Formula, Space group, Case, Functional, Isomer shift against Ru metal (Ru) [mm/s], Quadrupole coupling (Ru) [mm/s], Field gradient Vzz (Ru) [×10²¹ V/m²], Field gradient's asymmetry (Ru)
Zr3Ru4P4, Immm, 99Ru Mössbauer spectrum, r2SCAN meta-GGA, -0.43, 0.11, 1.44, 1
CrRuAs2, Pmn21, ruthenium-99 Mössbauer spectra, r2SCAN meta-GGA, -0.53, 0.15, 1.97, 0.99